Simulation summary

Ta$_{2}$Cr$_{3}$Cu (P6$_{3}$/mmc) was studied in r2SCAN meta-GGA, where its total spin magnetic moment with spin-orbit coupling equals 0.27 μB per formula unit. A V$_{\mathrm{Te}}$ center in zinc-blende ZnTe was studied in r2SCAN meta-GGA (remark: v_Te can rearrange into a lower defect), where its (0/2+) defect level above the top of the valence band equals 0.77 eV. Within HSE06+SOC, positive charge carriers (holes) in Ba$_{2}$CaSnS$_{4}$ (P2/m) is found to have a max. power factor/τ (T = 300 K) of 20 ×10¹⁰ W/(m K² s), a max. power factor/τ (T = 600 K) of 42 ×10¹⁰ W/(m K² s) and a max. power factor/τ (T = 900 K) of 49 ×10¹⁰ W/(m K² s). Within HSE06 hybrid DFT, the (110) surface of V3SiC (Cmcm) (8.6 Å film) (remark: doubtful: it includes the strain energy of another functional's geometry) is found to have a surface energy per unit area of 3.13 J/m². Within r2SCAN meta-GGA, GaNbO$_{4}$ (C2/m) (T/K = 300) is found to have a lattice thermal conductivity (κ$_{l}$) along [100] of 7.5 W/mK, a κ$_{lat}$ (b axis) of 11 W/mK and a κ$_{ph}$ ∥ c of 7.9 W/mK. Interstitial Fe in amorphous SiO2 (mean over sites) was studied in r2SCAN meta-GGA (remark: the same calculation in HSE06 failed its lab check; a learned potential made the glass), where its (+/2+) defect level above the top of the valence band equals 2.02 eV and its (0/+) defect level above the top of the valence band equals 3.83 eV. Sr3Lu2Si3O12 (Ia-3d) (site: Sr) was studied in PBEsol, at the ground state's structure, where its Ce(III) 5d level depth below E$_{C}$ (est.) equals 0.83 eV. Mn$_{4}$Pt$_{15}$Al (P4/mmm) was studied in r2SCAN meta-GGA, where its principal component of the electric field gradient at the aluminum site equals -0.19 ×10²¹ V/m², its electric field gradient asymmetry η at the aluminum nucleus equals 0.00, its absolute value of the nuclear quadrupole coupling constant of aluminum equals 0.672 MHz and its highest ν$_{NQR}$(Al) equals 0.202 MHz. Lu$_{2}$WO$_{6}$ (P2/c) was studied in perturbation theory (r²SCAN), where its optical dielectric constant (AMSET input) equals 4.7. The (N$_{\mathrm{O}}$–Y$_{\mathrm{Hf}}$) defect complex in hafnon (HfSiO$_{4}$) was studied in HSE06 hybrid DFT (remark: N_O–Y_Hf(+4) may not be converged; the host may rearrange around N_O–Y_Hf(+4)), where its total spin moment for q = +4 equals 0 Bohr magnetons. Within r2SCAN meta-GGA, SnNb$_{3}$O$_{6}$ (P6$_{3}$/mcm) is found to have a mean Bader basin volume V$_{Bader}$ of Sn of 24.2 Å^3, a mean Bader basin volume V$_{Bader}$ of Nb of 11.0 Å^3 and a mean Bader basin volume V$_{Bader}$ of O of 13.8 Å^3. BaBiCoO$_{4}$ (P$\bar{1}$) was studied in HSE06 hybrid DFT, where its maximum magnitude of the atomic-sphere moment μ(Co) equals 2.80 Bohr magnetons and its maximum magnitude of the atomic-sphere moment μ(O) equals 0.39 Bohr magnetons. Within r2SCAN meta-GGA, the (110) surface of Fe2MoAl (Fm-3m) is found to have a surface energy per unit area of 2.27 J/m². GdHPo (P$\bar{6}$m2) was studied in r2SCAN meta-GGA, where its conduction-band effective mass parallel to the ab plane equals 3.5 m₀ and its effective mass of electrons along the crystallographic c axis equals 1.4 m₀. GaAs/In$_{0.125}$Al$_{0.125}$Ga$_{0.75}$As on a (001) GaAs substrate was studied in HSE06+SOC, where its electron barrier from GaAs into In$_{0.125}$Al$_{0.125}$Ga$_{0.75}$As equals -0.0331 eV, its hole barrier from GaAs into In$_{0.125}$Al$_{0.125}$Ga$_{0.75}$As equals 0.00884 eV, its calculated band gap of GaAs equals 1.30 eV and its calculated band gap of In$_{0.125}$Al$_{0.125}$Ga$_{0.75}$As equals 1.28 eV. Within r2SCAN meta-GGA, Ba2Au3In4Ge (P-4m2) is found to have a bare Drude plasma energy of 3.68 eV, a lowest bare plasma energy over all polarisations of 2.08 eV, an energy of the lowest-lying plasmon of 10.43 eV, a plasmonic quality factor −ε$_{1}$/ε$_{2}$ at 633 nm of 0.47, a solar absorptance α$_{s}$ (opaque) of 37 % and a visible light transmittance of a 10 nm film of 30 %.